{"formula": "CaYCuAs2", "sg": "P6_3mc", "xc": "r²SCAN", "cell volume (10 atoms) [Å³]": 219.3, "volume per atom [Å³]": 21.93}
{"formula": "MgPd2Al", "sg": "P4/mmm", "xc": "r²SCAN", "volume of the conventional unit cell [Å³]": 60.00, "number of formula units Z": 1}
{"formula": "ScRh3C", "sg": "Pm-3m", "xc": "PBEsol", "unit-cell volume [Å³]": 66.25, "number of atoms in the cell": 5}
{"formula": "Hf6FeCo2N6", "sg": "Fmmm", "xc": "PET-OMat-S (machine-learned potential)", "conventional cell volume [Å³]": 703.4, "number of formula units Z": 4}
{"formula": "seifertite (silica)", "sg": "Pbcn", "xc": "r²SCAN", "unit cell volume [Å³]": 91.80, "number of formula units Z": 4}
{"formula": "BaAlGaB2O7", "sg": "R3", "xc": "r²SCAN", "unit cell volume (hexagonal axes) [Å³]": 548.6, "number of formula units Z": 3}
{"formula": "NiReS4", "sg": "P2/m", "xc": "PBEsol", "unit cell volume [Å³]": 89.57, "number of formula units Z": 1}
{"formula": "MgB2C2", "sg": "Pnnm", "xc": "WC", "unit cell volume (10 atoms) [Å³]": 91.76}
{"formula": "Nd3Tl", "sg": "Pm-3m", "xc": "PBE", "cell volume V (4 atoms) [Å³]": 125.2}
{"formula": "TiZnSn6", "sg": "P3m1", "xc": "r²SCAN", "unit cell volume [Å³]": 2308, "number of atoms in the cell": 80, "volume per atom [Å³]": 28.85}
{"formula": "1T-HfSe2", "sg": "P-3m1", "xc": "LDA", "unit cell volume (3 atoms) [Å³]": 69.60}
{"formula": "ZnSnO2", "sg": "Imma", "xc": "rVV10", "conventional cell volume [Å³]": 283.7, "number of formula units Z": 4}
{"formula": "Y2Pt3Cu", "sg": "R-3m", "xc": "LDA", "volume of the conventional unit cell (hexagonal axes) [Å³]": 308.9, "number of atoms in the cell": 18, "volume per atom [Å³]": 17.16}
{"formula": "ordered Ni2Sn0.125Si0.875O4", "sg": "P-43m", "xc": "r²SCAN+U", "unit cell volume [Å³]": 535.9, "number of atoms in the cell": 56, "volume per atom [Å³]": 9.570}
{"formula": "Ca2Cu3AlSn4", "sg": "P-4m2", "xc": "PET-OMat-S (machine-learned potential)", "unit cell volume [Å³]": 221.1, "number of atoms in the cell": 10, "volume per atom [Å³]": 22.11}
{"formula": "ordered In0.6Ga0.4N", "sg": "C2/m", "xc": "PBEsol", "volume of the unit cell (20 atoms) [Å³]": 227.1}
{"formula": "LaCo2PtAl2", "sg": "Cccm", "xc": "r²SCAN", "unit cell volume [Å³]": 389.8, "number of formula units Z": 4}
{"formula": "Hf6RuTeSe", "sg": "P-6", "xc": "PBEsol", "cell volume V (Z = 1) [Å³]": 175.7}
{"formula": "LiRu3Si2", "sg": "P6/mmm", "xc": "PBEsol", "cell volume (Z = 1) [Å³]": 92.06, "volume per atom [Å³]": 15.34}
{"formula": "indium monosulfide", "sg": "P-6m2", "xc": "LDA", "volume of the conventional unit cell [Å³]": 199.8, "number of formula units Z": 4}
{"formula": "PtB", "sg": "P63/mmc", "xc": "SOGGA", "unit cell volume [Å³]": 42.95, "number of atoms in the cell": 4, "volume per atom [Å³]": 10.74}
{"formula": "SmCoGe", "sg": "P4/nmm", "xc": "PBEsol", "volume of the unit cell (Z = 2) [Å³]": 110.8}
{"formula": "theta-tantalum nitride", "xc": "PBEsol", "unit cell volume (2 atoms) [Å³]": 21.25}
{"formula": "ScGaN2", "sg": "R-3m", "xc": "PET-OMAD-S (machine-learned potential)", "unit cell volume (hexagonal axes) [Å³]": 123.3, "number of formula units Z": 3, "volume per atom [Å³]": 10.28}
{"formula": "MgCrBr6", "sg": "R-3", "xc": "PBEsol", "unit cell volume (hexagonal axes) [Å³]": 596.0, "number of formula units Z": 3}
{"formula": "α-Al2O3", "sg": "R-3c", "xc": "PBE", "unit-cell volume (hexagonal axes, Z = 6) [Å³]": 261.3}
{"formula": "Sn2Si3CGe4", "sg": "Cm", "xc": "optB88-vdW", "cell volume (Z = 2) [Å³]": 446.2, "volume per atom [Å³]": 22.31}
{"formula": "B-niobium pentoxide", "xc": "PBE", "volume of the conventional unit cell (28 atoms) [Å³]": 348.4}
{"formula": "FeRhGe", "sg": "Pnma", "xc": "PBE", "unit cell volume (Z = 4) [Å³]": 163.0}
{"formula": "ZrIn2Al", "sg": "I-4m2", "xc": "r²SCAN", "cell volume [Å³]": 166.3, "number of atoms in the cell": 8}
{"formula": "In8NAs4Sb3", "sg": "R3m", "xc": "PBEsol", "conventional cell volume (hexagonal axes) [Å³]": 1385, "number of atoms in the cell": 48, "volume per atom [Å³]": 28.86}
{"formula": "Rb4Hf4Ge3O16", "sg": "P-4", "xc": "r²SCANh", "volume of the conventional unit cell (Z = 1) [Å³]": 574.0}